sodium gold antimonide (Na5AuSb2) in R-3m by r2SCAN+rVV10, harmonic → ratio of the lowest phonon gap's upper edge to its lower (1 if there is no gap) by r2SCAN 1.05, zero-point energy by r2SCAN 21.5 meV per atom, vibrational entropy at 298 K by r2SCAN 347.2 J/(mol K), harmonic heat capacity at 298 K by r2SCAN 193.6 J/(mol K)